First-principles data

r²SCAN+rVV10, with faces that a learned potential relaxed and DFT didn't run on orthorhombic C4FeLu2 [Ibam] finished: 5 nm particle formation energy from slabs optimized with a machine learning potential rather than DFT = -0.199 eV/atom